Q: What does DD-RSH-CAM give for F on Te's site in Zn4TeSe3 (R3m)?
A: The (+1/-1) level relative to the valence band maximum is 1.37 eV and the (+1/-1) level's depth below the conduction band minimum is 0.63 eV.

Task: estimate the r2SCAN+rVV10 with HSE06 band edges result for Te vacancy in β-As2Te3 (R-3m) (site 6c at 0 0 0.22) (remark: further charges may be stable).
Answer: (+2/0) level relative to the valence band maximum 0.29 eV and (+2/0) level's depth below the conduction band minimum 0.23 eV

Task: estimate the r2SCAN result for a Ba-for-La substitution (Ba<sub>La</sub>) in La<sub>40</sub>O<sub>60</sub> glass (averaged over sites) (remark: the same calculation in HSE06 failed its lab check; a learned potential made the glass).
Answer: (0/-1) level relative to the valence band maximum 0.27 eV

Task: estimate the HSE06 result for Mo on N's site in Mg3MoN4 (Pmn21) (site 2a at 0 0.83 0.14) (remark: further charges may be stable).
Answer: (+2/+1) level relative to the valence band maximum 2.71 eV, (+2/+1) level's depth below the conduction band minimum 1.54 eV, (+1/0) level relative to the valence band maximum 2.92 eV, (+1/0) level's depth below the conduction band minimum 1.34 eV, (0/-1) level relative to the valence band maximum 3.56 eV and (0/-1) level's depth below the conduction band minimum 0.70 eV

Task: estimate the DD-RSH-CAM result for a C-for-Sb substitution (C<sub>Sb</sub>) in tetragonal Ga<sub>4</sub>SnSb<sub>2</sub>Se (No. 121).
Answer: (0/-1) level relative to the valence band maximum 0.02 eV and (0/-1) level's depth below the conduction band minimum 0.73 eV

Q: What does HSE06 give for N on S's site in Tb2S3 (Pnma) (site 4c at 0.12 0.25 0.94) (remark: 4f levels left out)?
A: The (+1/-1) level relative to the valence band maximum is 0.95 eV and the (+1/-1) level's depth below the conduction band minimum is 0.38 eV.

Task: estimate the HSE06 result for a vanadium antisite on the Ca site in monoclinic CaV<sub>2</sub>O<sub>6</sub> (calcium metavanadate) (No. 12).
Answer: (0/-1) level relative to the valence band maximum 3.70 eV and (0/-1) level's depth below the conduction band minimum 0.81 eV

Task: estimate the HSE06 result for Zr on Sc's site in CuScS2 (P3m1).
Answer: (+1/0) level relative to the valence band maximum 1.54 eV and (+1/0) level's depth below the conduction band minimum 0.35 eV

Task: estimate the HSE06 result for a Te self-interstitial (Te<sub>i</sub>) in tetragonal CaAl<sub>2</sub>Te<sub>4</sub> (No. 125).
Answer: (+2/+1) level relative to the valence band maximum 1.16 eV, (+2/+1) level's depth below the conduction band minimum 0.82 eV, (+1/0) level relative to the valence band maximum 1.16 eV, (+1/0) level's depth below the conduction band minimum 0.82 eV, (0/-1) level relative to the valence band maximum 1.83 eV and (0/-1) level's depth below the conduction band minimum 0.15 eV

Q: What does DD-RSH-CAM give for a Cu monovacancy (V<sub>Cu</sub>) in kesterite CZGS (Wyckoff 2c, x = 0, y = 0.5, z = 0.25)?
A: The (0/-1) level relative to the valence band maximum is 0.07 eV and the (0/-1) level's depth below the conduction band minimum is 2.35 eV.

Q: What does HSE06 give for a S-for-Cl substitution (S<sub>Cl</sub>) in monoclinic C<sub>10</sub>Cl<sub>8</sub> (octachloronaphthalene) (No. 14) (Wyckoff 4e, x = 0.47, y = 0.5, z = 0.16)?
A: The (0/-1) level relative to the valence band maximum is 1.76 eV and the (0/-1) level's depth below the conduction band minimum is 1.15 eV.

Task: estimate the r2SCAN with HSE06 band edges result for a Li-for-Be substitution (Li<sub>Be</sub>) in tetragonal BeZnGe<sub>2</sub>As<sub>4</sub> (No. 121).
Answer: (0/-1) level relative to the valence band maximum 0.02 eV and (0/-1) level's depth below the conduction band minimum 0.44 eV

Task: estimate the DD-RSH-CAM result for an O-for-N substitution (O<sub>N</sub>) in GaN (gallium(III) nitride) (remark: further charges may be stable).
Answer: (+1/0) level relative to the valence band maximum 3.60 eV and (+1/0) level's depth below the conduction band minimum 0.03 eV
In experiments on GaN (P63mc), the defect level below the conduction band is 33.2 meV (for O, donor, N site, residual impurity, freestanding GaN substrate, magneto-optics and two-electron photoluminescence) and the defect level below the conduction band is 33.21 meV (for O, donor).

Q: What does HSE06 give for an Al-for-Ga substitution (Al<sub>Ga</sub>) in Ga<sub>40</sub>O<sub>60</sub> glass (averaged over sites) (remark: this method failed its lab check; a learned potential made the glass; the carrier often lies away from the defect)?
A: The (+1/0) level relative to the valence band maximum is 0.61 eV and the (+1/0) level's depth below the conduction band minimum is 3.14 eV.

Task: estimate the r2SCAN with HSE06 band edges result for an Al-for-Zn substitution (Al<sub>Zn</sub>) in chalcopyrite zinc silicon arsenide (No. 122) (remark: further charges may be stable).
Answer: (+1/0) level relative to the valence band maximum 1.74 eV and (+1/0) level's depth below the conduction band minimum 0.03 eV

Task: estimate the HSE06 result for an O-for-N substitution (O<sub>N</sub>) in orthorhombic Mg<sub>2</sub>AsN<sub>3</sub> (No. 36) (8b (0.15, 0.19, 0.41)).
Answer: (+1/-1) level relative to the valence band maximum 3.12 eV and (+1/-1) level's depth below the conduction band minimum 0.98 eV

Q: What does DD-RSH-CAM give for a P antisite on the Al site (P<sub>Al</sub>) in orthorhombic Sr<sub>3</sub>AlP<sub>3</sub> (No. 64)?
A: The (+2/0) level relative to the valence band maximum is 1.12 eV, the (+2/0) level's depth below the conduction band minimum is 0.88 eV, the (0/-1) level relative to the valence band maximum is 1.85 eV, the (0/-1) level's depth below the conduction band minimum is 0.16 eV, the (-1/-2) level relative to the valence band maximum is 1.99 eV and the (-1/-2) level's depth below the conduction band minimum is 0.02 eV.

Q: What does r2SCAN with HSE06 band edges give for a Te self-interstitial (Te<sub>i</sub>) in tetragonal Sc<sub>2</sub>TeO<sub>6</sub> (scandium tellurate) (No. 136) (remark: further charges may be stable)?
A: The (+6/+4) level relative to the valence band maximum is 0.64 eV, the (+6/+4) level's depth below the conduction band minimum is 3.70 eV, the (+4/+2) level relative to the valence band maximum is 2.03 eV and the (+4/+2) level's depth below the conduction band minimum is 2.31 eV.

Task: estimate the HSE06 result for P on Se's site next to a vacancy of W in 2H-WSe2 (P63/mmc) (remark: P_Se–v_W(0) can rearrange into a lower defect; P_Se–v_W can rearrange into a lower defect).
Answer: (0/-1) level relative to the valence band maximum 0.38 eV and (0/-1) level's depth below the conduction band minimum 1.07 eV

Task: estimate the HSE06 result for a Pt antisite on the Bi site (Pt<sub>Bi</sub>) in cubic Bi<sub>2</sub>Pt<sub>2</sub>O<sub>7</sub> (bismuth platinate) (No. 227).
Answer: (+1/-1) level relative to the valence band maximum 0.65 eV and (+1/-1) level's depth below the conduction band minimum 1.44 eV

Q: What does r2SCAN with HSE06 band edges give for Co on Mg's site in MgHgSi2P4 (I-4)?
A: The (+1/0) level relative to the valence band maximum is 0.30 eV, the (+1/0) level's depth below the conduction band minimum is 1.90 eV, the (0/-1) level relative to the valence band maximum is 1.50 eV and the (0/-1) level's depth below the conduction band minimum is 0.70 eV.

Task: estimate the HSE06 result for the O–vacancy complex (O<sub>C</sub>–V<sub>C</sub>) in 3C-silicon carbide (No. 216).
Answer: (+4/+3) level relative to the valence band maximum 0.31 eV, (+4/+3) level's depth below the conduction band minimum 1.91 eV, (+3/+2) level relative to the valence band maximum 0.40 eV, (+3/+2) level's depth below the conduction band minimum 1.83 eV, (+2/+1) level relative to the valence band maximum 1.39 eV and (+2/+1) level's depth below the conduction band minimum 0.84 eV

Task: estimate the HSE06 result for a F-for-Te substitution (F<sub>Te</sub>) in rhombohedral Zn<sub>2</sub>TeSe (No. 160).
Answer: (+1/-1) level relative to the valence band maximum 1.38 eV and (+1/-1) level's depth below the conduction band minimum 0.16 eV

Task: estimate the r2SCAN with HSE06 band edges result for a Li-for-Mg substitution (Li<sub>Mg</sub>) in orthorhombic CaMgSi (calcium magnesium silicide) (No. 62).
Answer: (0/-1) level relative to the valence band maximum 0.01 eV and (0/-1) level's depth below the conduction band minimum 0.29 eV